Formula	Symmetry	Functional	Remark	Total magnetic moment [μB per formula unit]
Sr12Ti8O27	P-1	r2SCAN+U	-	0.00
V5F17	C2/m	r2SCAN+U	the magnetic order is undecided	8.00